DFT results

Crystal	Symmetry	Case	Functional	Result
monoclinic Ga2Al2PSb3	Cm, No. 8	-	DFT-PBEsol	mean electron effective mass 0.09 m_e
orthorhombic Cs2CeBr5	Pnma, No. 62	-	r2SCAN+U	nearest neighbours (Ce–Br) 2.93 Å; nearest neighbours (Cs–Br) 3.59 Å
monoclinic Ba6P3S	P21/c, No. 14	-	r2SCAN+rVV10	formation energy -1.4 eV/atom
Ruddlesden-Popper Ba2SnO4(110) slab	I4/mmm, No. 139	a half-occupied layer of O termination above Ba2SnO2	DFT (r2SCAN)	surface energy 1.0 J/m2
Y2Co2Zn	C2/c	-	DFT (r2SCAN)	mean Bader charge (Y) 1.49 e; mean Bader charge (Co) -1.17 e; mean Bader charge (Zn) -0.64 e
monoclinic Pb3Cd2S5	C2/m, No. 12	V_{S}^× center (site 2 of 3), 30-atom supercell	DFT (r2SCAN)	calculated widest gap near the Fermi level 0.564 eV; calculated gap between filled and empty levels 0.436 eV
tetragonal YCuPO	P4/nmm, No. 129	-	DFT (r2SCAN)	field gradient Vzz (P) -1.50 ×10²¹ V/m²; field gradient's asymmetry (P) 0.00; field gradient Vzz (O) 1.43 ×10²¹ V/m²; field gradient's asymmetry (O) 0.00; quadrupole coupling size (O) 0.886 MHz; highest NQR line (O) 0.266 MHz
CaNi2Pd	R-3m	-	DFT (r2SCAN)	formation energy -0.3 eV/atom